DFT results

Crystal & Space group & Case & Method & Remark & Result \\
\hline
K4GeSe4 & P-43n & N on Se's site, site 8e at 0.4 0.4 0.4 & r²SCAN+rVV10 with HSE06 band edges & - & unpaired electron count at charge +1 0.00; unpaired electron count at charge 0 1; unpaired electron count at charge -1 0.00 \\
Pmmn RuB2 (001) deposited on F-43m SiC (110) & - & - & r²SCAN+rVV10 & this method failed a lab check: work of separation & ideal work of separation 2.71 J m⁻² \\
zinc-blende CdTe & F-43m & Cr on Cd's site, in the growth that favours it most & r²SCAN+rVV10 with HSE06 band edges & - & E_form (EF at midgap) 0.88 eV \\
film of Pm-3m TlCl (110) on Pnma SrTa2O6 (100) & - & - & r²SCAN+rVV10 with HSE06 band edges & - & ΔEv (TlCl relative to SrTa2O6) 1.53 eV; ΔEc (TlCl relative to SrTa2O6) -1.01 eV \\
TaWVC3 & R3 & - & r²SCAN & - & theoretical density 12.00 g/cm³; average nearest-neighbor distance ⟨dNN⟩ 2.157 Å; a-axis length 5.087 Å; lattice parameter c 8.367 Å; ⟨d⟩ from the V site to its 6 NNs 2.191 Å \\
Al5InAs6 & P31m & - & GFN1-xTB (tight binding) & - & polycrystalline transverse sound velocity 2.187 km s⁻¹; θD from the mean sound velocity 260.5 K \\
MnV5O12 & C2 & - & r²SCAN+U and HSE06 & signs depend on the cell's orientation & piezoelectric charge coefficient d34 -4.9 pC/N; piezoelectric charge coefficient d36 -3.1 pC/N \\
bismuth diselenide & C2/m & S_Se defect, 4i, frac. coords. 0.31 0 0.38, growth conditions minimizing the defect's E_form & r²SCAN+rVV10 with HSE06 band edges & - & formation energy (charge 0, Fermi level at VBM) 0.03 eV \\